Calculated properties

Compound & Symmetry & Functional & Theoretical optimally tuned hybrid-functional separation between the lowest direct gap and the fundamental gap [eV] \\
\hline
orthorhombic copper barium tin sulfide & C222$_1$, No. 20 & an optimally tuned hybrid (PBE-based, with a spin-orbit correction) & 0.09 \\